{"compound": "lithium nickel vanadium oxide (Li₂Ni₃VO₈)", "space_group": "#13", "method": "r2SCAN", "remark": "another spin order may be lower", "total magnetic moment [μB per formula unit]": 3.00}
{"compound": "gallium oxide (Ga₄O₅)", "space_group": "#62", "method": "r2SCAN", "total magnetic moment [μB per formula unit]": 0.00}
{"compound": "strontium aluminum iridium sulfide (Sr₂AlIrS₅)", "space_group": "#13", "method": "r2SCAN", "total magnetic moment [μB per formula unit]": 0.00}
{"compound": "KPaO3", "space_group": "Fd-3m", "method": "r2SCAN", "total magnetic moment [μB per formula unit]": 0.00}
{"compound": "indium tantalum niobium sulfide (In₂Ta₂NbS₆)", "space_group": "#189", "method": "r²SCAN+rVV10", "total magnetic moment [μB per formula unit]": 0.00}
{"compound": "mercury zinc telluride (HgZnTe₂)", "space_group": "#122", "method": "r2SCAN", "total magnetic moment [μB per formula unit]": 0.00}
{"compound": "scandium vanadium rhodium antimonide (ScVRh₂Sb₂)", "space_group": "#31", "method": "r2SCAN", "total magnetic moment [μB per formula unit]": 0.00}
{"compound": "Co5Ga", "space_group": "C2/m", "method": "LDA", "total magnetic moment [μB per formula unit]": 6.85}
{"compound": "WMo2N3", "space_group": "P63/mcm", "method": "r2SCAN", "total magnetic moment [μB per formula unit]": 0.00}
{"compound": "TaCr2", "space_group": "Fd-3m", "method": "r²SCAN+rVV10", "total magnetic moment [μB per formula unit]": 0.00}
{"compound": "thallium copper iodide (Tl₃CuI₄)", "space_group": "#217", "method": "r2SCAN", "total magnetic moment [μB per formula unit]": 0.00}
{"compound": "copper beryllium oxide (Cu₂BeO₃)", "space_group": "#59", "method": "r²SCAN+U+rVV10", "total magnetic moment [μB per formula unit]": 0.00}